DFT results

the trigonal MgNi2Si2Y (10-10) surface in P-3m1, No. 164 (slab thickness = 17.4 Å) was studied in DFT-HSE06 (remark: doubtful: it includes the strain energy of another functional's geometry), where its surface energy equals 2.01 J/m².

rhombohedral N3Na in R-3m, No. 166 was studied in DFT-r2SCAN, where its volume equals 14.3 Å³ per atom.

N on O's site in ilmenite-type LiNbO3 in R-3 was studied in r2SCAN with HSE06 band edges (remark: further charges may be stable), where its zero phonon line (electron capture at charge 0) equals 3.35 eV, its relaxation energy (electron capture at charge 0) equals 1.30 eV, its mean phonon energy (electron capture at charge 0) equals 67 meV, its lower bound on the Huang Rhys factor (electron capture at charge 0) equals 19.3 and its emission peak if radiative (electron capture at charge 0) equals 2.06 eV.

Electrons in orthorhombic Ba2InS5Y in Cmc21, No. 36 was studied in HSE06+SOC, where its Seebeck coefficient at 900 K (doping 1e+18 per cm³) equals -534 μV/K, its Seebeck coefficient at 900 K (doping 1e+19 per cm³) equals -339 μV/K and its Seebeck coefficient at 900 K (doping 1e+20 per cm³) equals -170 μV/K.

Sr3Mg2Au4Ga2 in P-3m1 was studied in DFT-r2SCAN, where its daylight through a 10 nm film equals 30 %, its width of hyperbolic range equals 0.00 eV and its mean interband ε2 from 800 to 2500 nm equals 28.

Within DFT-r2SCAN, tetragonal Ag2SiSnSr in I4mm, No. 107 is found to have an electrons per atom (filled shells, Si 3p) of 3.5 and a band centre from the Fermi level (filled shells, Si 3p) of -2.68 eV.

monoclinic O24TmY15 in C2, No. 5 was studied in DFT-r2SCAN, where its shear modulus equals 67 GPa and its Young's modulus equals 174 GPa.

Within r2SCAN+rVV10 with HSE06 band edges, a S(i) center in trigonal Al2Mg2S5 in P-3m1, No. 164 (optimal growth conditions for forming the defect) (remark: further charges may be stable) is found to have a formation energy with Fermi level at valence band top (charge 0) of 1.91 eV, a formation energy with Fermi level at valence band top (charge -1) of 4.25 eV and a formation energy with Fermi level at valence band top (charge -2) of 5.30 eV.

monoclinic Co5Fe3 in C2, No. 5 was studied in DFT-r2SCAN, where its mean Bader basin volume (Fe) equals 10.9 Å³ and its mean Bader basin volume (Co) equals 11.5 Å³.

Within PET-OMat-S (machine-learned potential), the cubic GeIrMnRu (110) surface in F-43m, No. 216 (slab thickness = 6.3 Å) is found to have a surface energy of 1.57 J/m².

Within PET-MAD-S 1.6+D3(BJ) (machine-learned potential), tetragonal Cl5K2STa in I4mm, No. 107 is found to have a lowest optical phonon at the zone centre (negative if imaginary) of -46.85 cm⁻¹.

Within r2SCAN+rVV10, trigonal Cl6HgInU in P-31c, No. 163 is found to have an electron mass (in the ab plane) of 19 m_e and an electron mass (along c) of 41 m_e.

Within DFT-r2SCAN, Ca2Rh2Sb in C2/c is found to have a plasma frequency of 2.50 eV, a rms Fermi velocity of 4.67 ×10⁵ m/s, a resistivity times mean free path of 39.9 ×10⁻¹⁶ Ω m², a lowest plasma frequency of 1.68 eV, a highest plasma frequency of 3.45 eV and a resistivity times mean free path along best axis of 24.1 ×10⁻¹⁶ Ω m².

Within optB88-vdW, tetragonal Ag2AlCu in I4/mmm, No. 139 is found to have a lowest optical phonon at the zone centre (negative if imaginary) of 71.48 cm⁻¹.

tetragonal B2Nb2Ru5V in P4/mbm, No. 127 was studied in DFT-r2SCAN, where its field gradient Vzz (Nb) equals -5.32 ×10²¹ V/m², its field gradient's asymmetry (Nb) equals 0.92, its quadrupole coupling size (Nb) equals 41.1 MHz, its highest NQR line (Nb) equals 6.36 MHz, its field gradient Vzz (V) equals -1.30 ×10²¹ V/m² and its field gradient's asymmetry (V) equals 0.00.

Within DFT-r2SCAN, Co23Ni3 in P-43m is found to have a bulk modulus of 204 GPa.

Within DFT-r2SCAN, CrFe2SnC in C2/m is found to have a field gradient Vzz (Sn) of -10.2 ×10²¹ V/m², a field gradient's asymmetry (Sn) of 0.68, a field gradient Vzz (C) of -0.55 ×10²¹ V/m² and a field gradient's asymmetry (C) of 0.66.

Within DFT-r2SCAN, tetragonal B2Co2Nd in I4/mmm, No. 139 (remark: 4f moments left out) is found to have a net magnetic moment of 0.00 μB per atom. Experiment gives it a saturation moment per atom of 0.252 μB.

Tm10Mn13C18 in I-43m was studied in DFT-r2SCAN, where its volume equals 12.3 Å³ per atom.

Within PET-OMAD-S (machine-learned potential), hexagonal AlCsSi in P-6m2, No. 187 is found to have a lowest optical phonon at the zone centre (negative if imaginary) of 70.77 cm⁻¹.

Within DFT-r2SCAN, triclinic Au5GaIn2 in P1, No. 1 is found to have an interband ε2 (0.5 eV) of 125, an interband ε2 (0.75 eV) of 91, an interband ε2 (1 eV) of 55, an interband ε2 (1.25 eV) of 39, an interband ε2 (1.5 eV) of 31 and an interband ε2 (2 eV) of 20.

Within r2SCAN+rVV10, tetragonal CaCl4InRb in I4mm, No. 107 is found to have a band centre from the valence band top (filled shells, Cl 3p) of -1.82 eV.

orthorhombic Cu4LaSr in Pmmm, No. 47 was studied in DFT-r2SCAN, where its interband ε2 (0.5 eV) equals 59, its interband ε2 (0.75 eV) equals 34, its interband ε2 (1 eV) equals 35, its interband ε2 (1.25 eV) equals 29, its interband ε2 (1.5 eV) equals 18 and its interband ε2 (2 eV) equals 8.6.

Within DFT-r2SCAN, tetragonal Ga3LaZn in I4mm, No. 107 is found to have a formation energy of -0.59 eV per atom.